First-principles data

Q: What does r²SCAN shifted to the HSE06 gap give for TlZnRuF6 (Imma)?
A: The calculated onset above band gap is 0.33 eV, the onset of direct absorption at 10 per μm is 4.27 eV, the direct absorption at 589 nm is 0.00 per μm and the efficiency of an ideal solar cell 0.5 μm thick by direct absorption is 1.9 %.

Task: estimate the HSE06 + spin-orbit coupling result for mobile holes (h⁺) in silicon monotelluride (Cm).
Answer: highest power factor over relaxation time (300 K) 13 ×10¹⁰ W/(m K² s), highest power factor over relaxation time (600 K) 28 ×10¹⁰ W/(m K² s) and highest power factor over relaxation time (900 K) 45 ×10¹⁰ W/(m K² s)

Task: estimate the r2SCAN result for NaSr2TcH6 (Fm-3m).
Answer: mean electron effective mass 0.95 electron masses

Task: estimate the r2SCAN result for the (30-32) face of ZrIrIn intermetallic (P-62m).
Answer: work function 4.14 eV

Q: What does r²SCAN+rVV10 give for the barium calcium bismuth hydride BaCaBiH (P4/nmm)?
A: The electron density of states mass is 0.98 m_e, the effective density of conduction states at 300 K is 2.4e+19 per cm³, the distance to the next conduction band is 0.00 eV, the hole mass is 1.3 m_e, the hole density of states mass is 4.3 m_e and the effective density of valence states at 300 K is 2.3e+20 per cm³.

Task: estimate the the study of doping limits (r²SCAN+rVV10, against HSE06's band edges) result for Pt4SeS3 (P-4m2).
Answer: p-type doping limit above the valence-band top -0.57 eV and n-type doping limit below the conduction-band bottom -0.06 eV

Task: estimate the HSE06 result for Ga2GeSi2Te3 (P-3m1).
Answer: calculated band gap 0.41 eV

Task: estimate the r²SCAN+U result for the barium cobalt oxide BaCoO2 (P3121).
Answer: net magnetic moment 0.00 μB per atom

Task: estimate the r2SCAN result for the strontium gallium aluminum germanide Sr2Ga3Al4Ge (P-4m2).
Answer: mean Bader charge (Sr) 1.36 e, mean Bader charge (Ga) -1.74 e, mean Bader charge (Al) 1.02 e and mean Bader charge (Ge) -1.59 e

Q: What does r2SCAN give for Ba2YAuO6 (Fm-3m) (at 600 K)?
A: The lattice thermal conductivity is 2.4 W/(m K), the isotopically pure lattice thermal conductivity is 2.4 W/(m K), the lattice thermal conductivity in 100 nm grains is 2.1 W/(m K), the lattice thermal diffusivity is 0.90 mm²/s, the isochoric heat capacity is 2.65 MJ/(m³ K) and the heat capacity weighted anharmonic linewidth percent of frequency is 4.5.

Q: What does an optimally tuned hybrid with spin-orbit coupling give for Al5Sb3Te3 (Pmm2)?
A: The calculated band gap is 1.83 eV.

Task: estimate the HSE06 + spin-orbit coupling result for conduction electrons in tungsten sulfoselenide (P-6m2).
Answer: highest power factor over relaxation time (with a coefficient of at least 100 microvolt per K, 600 K) 17 ×10¹⁰ W/(m K² s) and highest power factor over relaxation time (with a coefficient of at least 100 microvolt per K, 900 K) 33 ×10¹⁰ W/(m K² s)

Q: What does r²SCAN+rVV10 give for ThH2Br2 (R-3m)?
A: The energy above hull is 0.0 meV/atom, the cohesive energy is 4.11 eV/atom, the density is 6.24 g/cm³ and the formation energy with spin-orbit coupling is -1.313 eV/atom.

Task: estimate the r2SCAN result for the calcium nickel aluminum silicide Ca2NiAl4Si2 (I4/mmm).
Answer: electrons per atom (filled shells, Ni 3d) 8.9, band centre from the Fermi level (filled shells, Ni 3d) -2.93 eV, electrons per atom (filled shells, Al 3p) 2.2, band centre from the Fermi level (filled shells, Al 3p) -4.30 eV, electrons per atom (filled shells, Si 3p) 3.6 and band centre from the Fermi level (filled shells, Si 3p) -2.97 eV

Task: estimate the r2SCAN result for orthorhombic molybdenum digermanide (T/K = 300).
Answer: frequency below which heat is carried (50%) 96 cm-1 and frequency below which heat is carried (90%) 201 cm-1

Task: estimate the r²SCAN+rVV10 result for NOCl (P21/c).
Answer: mean Bader basin volume (N) 11.0 Å³, mean Bader basin volume (Cl) 29.4 Å³ and mean Bader basin volume (O) 14.2 Å³